First-principles data

Task: estimate the HSEsol result for Al2CuNiPt2Ti2 in No. 115.
Answer: unit cell volume (Z = 1) 110.0 Å³ and volume per atom 13.76 Å³